DFT results

1. Ca$_{2}$Sr$_{3}$Ba$_{3}$Na$_{2}$B$_{6}$N$_{12}$ (P$\bar{1}$, #2): hybrid DFT (HSE06) cell volume (28 atoms) 433.7 Å³
2. BaAg2SnS4 (I-42m): r2SCAN+rVV10 cell volume 393.1 Å³, number of atoms in the cell 16
3. IrScSi$_{2}$ (Pnma, #62): DFT (r2SCAN) cell volume (16 atoms) 243.5 Å³, volume per atom 15.22 Å³
4. CuAgAl2Se4 (I-4): PBE+D3(BJ) cell volume 373.0 Å³, number of atoms in the cell 16, volume per atom 23.32 Å³
5. Cr$_{4}$Sn$_{3}$RuP$_{8}$O$_{32}$ (Cm, #8): r2SCAN+U cell volume 1122 Å³, number of formula units Z 2, volume per atom 11.69 Å³
6. BiSe$_{2}$ (C2/m, #12): r2SCAN+rVV10 cell volume (Z = 4) 362.3 Å³, volume per atom 30.19 Å³
7. Ge$_{2}$BiSb$_{3}$Te$_{8}$ (Cm, #8): DFT (LDA) cell volume 817.3 Å³, number of formula units Z 2
8. Ga$_{3}$AuV$_{12}$ (Pmmm, #47): DFT (r2SCAN) cell volume 224.2 Å³, number of formula units Z 1
9. Ir$_{3}$Sc$_{2}$Ca (P4/mmm, #123): DFT-PBEsol cell volume 102.6 Å³, number of formula units Z 1
10. TaW6Ru (P4/mmm): vdW-DF3-opt1 cell volume (8 atoms) 126.3 Å³
11. Ag₂ReTcO₈ (I-4, no. 82): MACE-MPA-0 (machine-learned potential) cell volume (24 atoms) 366.8 Å³
12. TiHf$_{3}$Zr$_{4}$Ge$_{4}$ (I$\bar{4}$2m, #121): DFT (r2SCAN) cell volume (24 atoms) 467.3 Å³, volume per atom 19.47 Å³